Calculated properties

| crystal | space group | functional | remark | result | measured |
|---|---|---|---|---|---|
| olivine-type LiMgPO4 | - | r²SCAN | - | S_vib at 50 K 2.1 J/(mol K); S_vib at 100 K 16.1 J/(mol K); S_vib at 200 K 58.8 J/(mol K); S_vib at 298 K 98.7 J/(mol K); S_vib at 600 K 193.9 J/(mol K); S_vib at 1000 K 275.1 J/(mol K) | - |
| Nb4AuB2S | P-6m2 | r²SCAN | - | energy above the convex hull 65 meV atom⁻¹; cohesive energy of the solid 6.26 eV atom⁻¹; N(EF) 0.47 per eV per atom; bare Sommerfeld coefficient 8.80 mJ/(mol K²); mass per unit volume 8.69 g/cm³; DFT+SOC formation energy -0.709 eV atom⁻¹ | - |
| non-crystalline Bi0.67W0.33O2 | - | r2SCAN+rVV10 | a learned potential made the glass; the cells have voids | vibrational contribution to the entropy at room temperature 3.21 k_B per atom; zero-point vibrational energy (ZPVE) 59.9 meV atom⁻¹ | - |
| TiZn16 | Cmcm | r²SCAN | - | energy above the convex hull 0.0 meV atom⁻¹; cohesive energy of the solid 1.73 eV atom⁻¹; N(EF) 0.24 per eV per atom; bare Sommerfeld coefficient 9.7 mJ/(mol K²); mass per unit volume 7.40 g/cm³ | density 6.99 g/cm³ (X-ray density, X-ray diffraction) |